Calculated properties

Crystal; Symmetry; Case; Functional; Average U value from linear response theory [eV]; Mean extended Hubbard parameter V for metal–ligand pairs (linear response) [eV]; d-projected weight at the valence-band maximum (VBM) within PBEsol+U+V [%]
CoFeO2(OH)2; P2_1/c; element: Fe; PBEsol+U+V; 6.17; 1.00; 18
Fe2OBr4; P-1; element: Fe; PBEsol+U+V; 5.36; 0.32; 6